r2SCAN+rVV10 gives Br<sub>5</sub>ClLi<sub>2</sub>Re (P1, No. 1) (remark: not the ground state) a mean separation ⟨d⟩ between bromine and its 3 closest neighbors of 2.633 Å.